Calculated properties

- Ta2MoLi (space group Fm-3m): DFT (PBEsol) cell volume 255.4 Å³, number of atoms in the cell 16
- rhombohedral Ba2SbBr (space group R-3m, #166): r2SCAN+rVV10 volume of the conventional unit cell (hexagonal axes, 12 atoms) 498.7 Å³
- Tl2Hg3S4 (space group C2/c): r2SCAN+rVV10 unit cell volume (36 atoms) 916.2 Å³
- triclinic Na2CeNpCl8 (space group P-1, #2): r2SCAN+U unit-cell volume 356.4 Å³, number of atoms in the cell 12